Calculated properties

## Li2Pb3NpS6 (C2/m)
r2SCAN meta-GGA results
electron DOS effective mass: 9.5 mₑ
300 K effective density of conduction-band states N<sub>C</sub>: 7.4e+20 cm⁻³
gap to the next-higher conduction band in the same spin channel: 0.00 eV
m<sub>h</sub>: 1.0 mₑ
m*<sub>DOS</sub>,h: 1.0 mₑ
effective density of states in the valence band at 300 K: 2.7e+19 cm⁻³

## ScVFe<sub>4</sub> intermetallic (F-43m), lutetium-on-scandium substitution (Lu<sub>Sc</sub>), on 1 of 4 sublattice sites
DFT (PBEsol) results
remark: doubtful
DOS within ~0.4 eV of E<sub>F</sub>: 1.158 states/eV per atom
spin polarization P close to the Fermi level: -17.73 %
total magnetic moment per cell: 19.85 Bohr magnetons
maximum local spin moment: 1.724 Bohr magnetons

## Sr3In4 (Immm)
r2SCAN meta-GGA results
shear modulus G: 21.6 GPa
Young modulus: 52.4 GPa
Poisson's ratio: 0.21
calculated density: 5.12 g cm⁻³
K: 27.2 GPa
universal anisotropy index A^U: 1.4

## lanthanum indium bismuth telluride (LaIn<sub>2</sub>BiTe<sub>4</sub>) (P2/m), under biaxial strain of +2.4% in the (001) plane
BEEF-vdW results
remark: doubtful: differences from other cells or methods may come from unequal k-meshes, smearings or other settings; without LO-TO splitting
maximum zone-center phonon frequency (no LO-TO splitting): 120 cm⁻¹